formula & symmetry & case & functional & electron-phonon coupling λ \\
\hline
CaPd4P2 & P42/mnm & - & linear response in PBEsol & 0.47 \\
Pt$_7$YGe$_2$ & I4/mmm, #139 & - & linear response in PBEsol & 0.18 \\
InZr$_3$N & Cmcm, #63 & - & linear response in r²SCAN & 0.34 \\
Mo$_2$TiC$_2$ & P$\bar{3}$m1, #164 & - & linear response in r²SCAN & 0.43 \\
Nb$_2$B$_2$C & R$\bar{3}$m, #166 & spin-orbit: if heavy & linear response in r²SCAN & 0.79 \\
Sc8GaS4 & I4/m & - & linear response in r²SCAN & 0.24 \\
Nb$_2$BN & Cmcm, #63 & - & linear response in r²SCAN & 0.58 \\